{"compound": "TiTaW2", "space_group": "P4mm", "system": "Vac_Ti^0, 32-atom supercell, elemental reference states", "method": "DFT-r2SCAN", "formation energy [eV]": 3.60}
{"compound": "TiPd4Au", "space_group": "Cmme", "method": "DFT-r2SCAN", "mean atoms-in-molecules (AIM) charge on Ti [e]": 1.60, "mean atoms-in-molecules (AIM) charge on Pd [e]": -0.27, "mean atoms-in-molecules (AIM) charge on Au [e]": -0.51}
{"compound": "P21/c ZrO2(110) on C2/m Lu2Si2O7(110)", "method": "r2SCAN+rVV10 with HSE06 band edges", "valence band offset Ev(film) − Ev(substrate) [eV]": 0.47, "conduction band offset Ec(film) − Ec(substrate) [eV]": -1.05}
{"compound": "ZrGeO4", "space_group": "I41/a", "method": "a fit to the RPA's screening (on r2SCAN's bands)", "inverse screening length [Å⁻¹]": 1.50}
{"compound": "Ca4SbAsO", "space_group": "I4mm", "method": "DFT-r2SCAN", "C11 [GPa]": 117, "C12 [GPa]": 28.0, "C13 [GPa]": 27.5, "C33 [GPa]": 88.6, "C44 [GPa]": 36.3, "C66 [GPa]": 43.9}
{"compound": "Mg3Rh3Zn2B", "space_group": "P-62m", "method": "DFT-r2SCAN", "electronic DOS at the Fermi energy [per eV per atom]": 0.23}
{"compound": "ZrAuSn", "space_group": "Pnma", "method": "SCAN+rVV10", "near-Fermi-level density of states (DOS, window half-width ≈ 0.4 eV) [states/eV per atom]": 0.415}
{"compound": "NbVMo", "space_group": "P3m1", "method": "SevenNet-l3i5 (machine-learned potential)", "remark": "without LO-TO splitting", "ω_max(Γ) [1/cm]": 213}
{"compound": "In3TeSe3", "space_group": "R-3", "method": "r2SCAN+rVV10", "energy cost of exfoliation per unit area (ΔE_exf) [meV Å⁻²]": 17.9, "E_exf (no vdW term) [meV Å⁻²]": 4.8}
{"compound": "FeSbO4", "space_group": "I41md", "system": "ferromagnetic configuration", "method": "DFT-PBEsol", "atomic volume [Å^3/atom]": 10.8}
{"compound": "YSCl", "space_group": "Pmmn", "method": "HSE06+D3", "lattice parameter along the a axis [angstrom]": 3.995, "b lattice parameter [angstrom]": 5.334, "c [angstrom]": 7.683, "D_calc [g/cm³]": 3.173, "mean nearest-neighbour (NN) spacing [angstrom]": 2.672}
{"compound": "LaOTeS2", "space_group": "P4/nmm", "method": "DFT-r2SCAN", "electronic DOS at the Fermi energy [per eV per atom]": 0.15}
{"compound": "δ-MoN", "space_group": "P63mc", "method": "DFT-r2SCAN", "near-Fermi-level density of states (DOS, window half-width ≈ 0.4 eV) [states/eV per atom]": 0.365}
{"compound": "RbNdS2", "space_group": "R-3m", "method": "r2SCAN+rVV10 shifted to the HSE06 gap", "refractive index extrapolated to infinite wavelength": 2.15, "optical dielectric constant": 4.64, "refractive index at a wavelength of 589 nm": 2.26, "optical anisotropy Δn in the long-wavelength limit": 0.103, "birefringence at 589 nm": 0.130, "Abbe value": 14}
{"compound": "Magnéli phase V8O15", "method": "r2SCAN+U", "modulus of rigidity [GPa]": 102, "E [GPa]": 263, "Poisson's ratio": 0.29, "D_calc [g/cm³]": 4.65, "bulk modulus (K) [GPa]": 207, "universal anisotropy index (5G_V/GR + KV/KR − 6)": 0.36}
{"compound": "Pb8Cd(BO3)6", "space_group": "R-3", "method": "DFT-r2SCAN", "Vzz(Cd) [×10²¹ V/m²]": -5.11, "cadmium electric field gradient (EFG) asymmetry parameter": 0.00, "Vzz(B) [×10²¹ V/m²]": 2.64, "boron electric field gradient (EFG) asymmetry parameter": 0.02, "magnitude of e²qQ/h at the B site [MHz]": 2.59, "highest-frequency B NQR line [MHz]": 1.29}